DFT results

r²SCAN predicts that LaHfTaN3 (space group P21/m, #11) has a DOS at the Fermi level of 0.28 per eV per atom.

r2SCAN+rVV10 gives Sr2NiGa (space group R3m) a DOS at the Fermi level of 0.88 per eV per atom.

r²SCAN predicts that SrPd9Ge2 (space group I41/amd) has a DOS at the Fermi level of 0.38 per eV per atom.

r²SCAN gives Ni4Rh (space group I4/m) a DOS at the Fermi level of 1.13 per eV per atom.

r²SCAN predicts that SrPd<sub>4</sub>P<sub>2</sub> (strontium palladium phosphide) (space group Cmmm) has a DOS at the Fermi level of 0.44 per eV per atom.

r²SCAN predicts that BaLa<sub>2</sub>FeN<sub>4</sub> (barium lanthanum iron nitride) (space group Cmcm) has a DOS at the Fermi level of 0.082 per eV per atom.

r2SCAN+rVV10 gives KAgSbSe3 (space group P21/m) a DOS at the Fermi level of 0.58 per eV per atom.

r²SCAN gives Ca<sub>5</sub>InGa<sub>4</sub> intermetallic (space group P4/mmm) a DOS at the Fermi level of 0.43 per eV per atom.

r²SCAN gives Y<sub>2</sub>Fe<sub>4</sub>RhB<sub>4</sub> (yttrium iron rhodium boride) (space group Fmmm) a DOS at the Fermi level of 0.38 per eV per atom.

r²SCAN predicts that Ag<sub>4</sub>Au<sub>4</sub>In<sub>3</sub> intermetallic (space group Immm) has a DOS at the Fermi level of 0.30 per eV per atom.

r²SCAN predicts that BaSrMgSn intermetallic (space group F-43m) has a DOS at the Fermi level of 0.22 per eV per atom.

r²SCAN gives Ni<sub>3</sub>Zn<sub>3</sub>Ge (nickel zinc germanide) (space group R-3m) a DOS at the Fermi level of 0.43 per eV per atom.

r2SCAN+rVV10 gives Ba<sub>2</sub>MnSbSe<sub>5</sub> (space group Cmc2<sub>1</sub>) a DOS at the Fermi level of 0.41 per eV per atom.

r2SCAN+rVV10 predicts that Cu<sub>2</sub>As<sub>2</sub>Se<sub>5</sub> (space group C2/m) has a DOS at the Fermi level of 0.34 per eV per atom.

r²SCAN gives Sr<sub>2</sub>NiPdGa<sub>4</sub> intermetallic (space group Amm2) a DOS at the Fermi level of 0.41 per eV per atom.

r²SCAN gives Cu<sub>5</sub>Al intermetallic (space group P-62m) a DOS at the Fermi level of 0.27 per eV per atom.

r²SCAN gives Ta<sub>4</sub>Fe<sub>5</sub>Zn intermetallic (space group P4/mmm) a DOS at the Fermi level of 0.51 per eV per atom.

r²SCAN predicts that Ag<sub>3</sub>Ga intermetallic (space group Imm2) has a DOS at the Fermi level of 0.26 per eV per atom.

r²SCAN gives Ca<sub>3</sub>Cu<sub>4</sub>Ge<sub>4</sub> (calcium copper germanide) (space group Immm) a DOS at the Fermi level of 0.38 per eV per atom.

r²SCAN predicts that Ti3Nb4Mo2 (space group C2/m) has a DOS at the Fermi level of 1.08 per eV per atom.

r²SCAN gives MnAu<sub>8</sub>Zn<sub>2</sub> intermetallic (space group C2/m) a DOS at the Fermi level of 0.24 per eV per atom.

r²SCAN predicts that Mg2Pd5Pt4 (space group P-1) has a DOS at the Fermi level of 0.97 per eV per atom.

r²SCAN predicts that Pd<sub>6</sub>Au<sub>5</sub>Te (palladium gold telluride) (space group Immm) has a DOS at the Fermi level of 0.33 per eV per atom.

r²SCAN predicts that Ba2Zn2Ga3 (space group C2/m) has a DOS at the Fermi level of 0.56 per eV per atom.

r²SCAN gives Sc<sub>3</sub>Rh<sub>2</sub>Si<sub>4</sub> (scandium rhodium silicide) (space group Pnma) a DOS at the Fermi level of 0.40 per eV per atom.

r²SCAN gives Ba<sub>2</sub>RuPtGa<sub>6</sub> intermetallic (space group R-3m) a DOS at the Fermi level of 0.37 per eV per atom.

r²SCAN predicts that YCo2ZnGe2 (space group P-3m1) has a DOS at the Fermi level of 0.51 per eV per atom.

r²SCAN predicts that ErAu<sub>2</sub> intermetallic (space group I4/mmm) has a DOS at the Fermi level of 0.32 per eV per atom.

r²SCAN predicts that NbRhPtZn intermetallic (space group I-4m2) has a DOS at the Fermi level of 0.35 per eV per atom.

r²SCAN predicts that Sc<sub>4</sub>Ni<sub>2</sub>In<sub>5</sub> intermetallic (space group P2/m) has a DOS at the Fermi level of 0.55 per eV per atom.

r²SCAN predicts that CaCo<sub>2</sub>SiP (space group I4mm) has a DOS at the Fermi level of 0.47 per eV per atom.

r²SCAN predicts that Pd<sub>3</sub>AgBi intermetallic (space group P2<sub>1</sub>/m) has a DOS at the Fermi level of 0.43 per eV per atom.